DFT results

Within HSE06+D3, SnHgCu$_{2}$Te$_{2}$S$_{2}$ (space group C2, no. 5) is found to have a unit cell volume of 390.9 Å³ and a number of atoms in the cell of 16.
Zr$_{3}$Si$_{3}$N$_{8}$ (space group P$\bar{6}$, no. 174) was studied in r2SCAN, where its unit cell volume (14 atoms) equals 190.6 Å³ and its volume per atom equals 13.61 Å³.
AgYMg$_{2}$ (space group F$\bar{4}$3m, no. 216) was studied in PBEsol, where its unit cell volume equals 345.6 Å³, its number of atoms in the cell equals 16 and its volume per atom equals 21.60 Å³.
Within r2SCAN, IrFeB$_{4}$ (space group Pmm2, no. 25) is found to have a unit cell volume of 51.30 Å³ and a number of atoms in the cell of 6.
CuCo$_{3}$Ca$_{2}$ (space group R$\bar{3}$m, no. 166) was studied in r2SCAN, where its unit cell volume (hexagonal axes) equals 288.5 Å³ and its number of atoms in the cell equals 18.
Within PBE+U, MnCuLiF$_{4}$ (space group Imma, no. 74) is found to have a unit cell volume (28 atoms) of 346.1 Å³.
Within HSE06, HgCd$_{2}$SSe$_{2}$ (space group Cmc2$_{1}$, no. 36) is found to have a unit cell volume (Z = 4) of 672.3 Å³.
ZnIr$_{2}$V (space group P4/mmm, no. 123) was studied in HSE06, where its unit cell volume (4 atoms) equals 54.75 Å³.
CoFeMn (space group I4mm, no. 107) was studied in PBE, where its unit cell volume (Z = 2) equals 64.46 Å³ and its volume per atom equals 10.74 Å³.
Zn$_{4}$ScY (space group F$\bar{4}$3m, no. 216) was studied in r2SCAN, where its unit cell volume (24 atoms) equals 424.6 Å³.
Within r2SCAN, Ag3TaSe2Te2 (space group Cmm2) is found to have a unit cell volume (Z = 2) of 507.5 Å³.
Within MACE-MPA-0+D3(BJ) (machine-learned potential), LiPSe$_{2}$ (space group Cm, no. 8) is found to have a unit cell volume (8 atoms) of 153.5 Å³ and a volume per atom of 19.19 Å³.
MnBeTe$_{2}$ (space group I$\bar{4}$2d, no. 122) was studied in PBEsol (remark: not the ground state), where its unit cell volume (Z = 4) equals 414.5 Å³.
Within r2SCAN, Sm$_{2}$O$_{2}$Te (space group I4/mmm, no. 139) is found to have a unit cell volume of 204.2 Å³, a number of formula units Z of 2 and a volume per atom of 20.42 Å³.
Within PBEsol, MnIr4 (space group I4/m) (remark: not the ground state) is found to have a unit cell volume (Z = 2) of 135.1 Å³.
Mg$_{2}$CaNP (space group P4/mmm, no. 123) was studied in HSE06, where its unit cell volume (Z = 1) equals 82.40 Å³ and its volume per atom equals 16.48 Å³.